| Formula | Space group | Method | Result |
|---|---|---|---|
| dolomite-type CdMgC2O6 | R-3 | MACE-MPA-0 (machine-learned potential) | cell volume V (hexagonal axes) 322.2 Å³; number of formula units Z 3 |
| HfMg2O4 | P4_122 | r2SCAN+rVV10 | cell volume V 324.5 Å³; number of formula units Z 4; volume per atom 11.59 Å³ |
| Pr2O2IBr | P4mm | r2SCAN+rVV10 | cell volume V 141.5 Å³; number of formula units Z 1 |
| CuCsI3 | P6_3/mmc | PBE | cell volume V 398.2 Å³; number of atoms in the cell 10 |